SrPbHf₂O₆ (Imm2, orthorhombic), -2% uniaxial strain along [001] by r2SCAN => cell parameter a 5.850 Å, b-axis lattice constant 8.186 Å, c 5.722 Å, ρ 9.062 g/cm3, ⟨dNN⟩ 2.165 Å, shortest center-to-vertex distance in the Pb coordination polyhedron 2.573 Å
B11 TiAg (P4/nmm), (100) surface, ending in TiAg over TiAg by r2SCAN => workfunction 3.6 eV
BaSrAg2P2 (P-3m1), -3.6% biaxial strain in the (0001) plane, other dimensions held by PET-MAD-S 1.6 (machine-learned potential) (remark: without LO-TO splitting) => highest-frequency Γ mode without LO–TO splitting 276 1/cm
Sr₃Y₂Ge₃O₁₂ (Ia3̄d, cubic) by HSE06 => calculated minimum direct energy gap 5.05 eV, calculated Eg^SOC 5.05 eV
Cs₂YGaBr₆ (P2₁/c, monoclinic) by r2SCAN+rVV10 => E above hull 53 meV atom⁻¹, cohesive energy Ec 3.61 eV per atom, ρ 4.04 g/cm3
C₁₀H₁₇NO (P1̄, triclinic) by r2SCAN+rVV10 shifted to the HSE06 gap => refractive index extrapolated to infinite wavelength 1.71, ion-clamped dielectric constant 2.91, index of refraction n for 589 nm light 1.75, static electronic birefringence 0.334, Δn(589 nm) 0.407, constringence 22
SrPbF₆ (Fm3̄m, cubic) by r2SCAN => calculated lowest direct bandgap including spin-orbit interaction 4.68 eV
Cu₂CdSiSe₂Te₂ (C2, monoclinic), on the lattice of Cu2CdSiS2Te2 by HSE06 => calculated band gap Eg 1.6 eV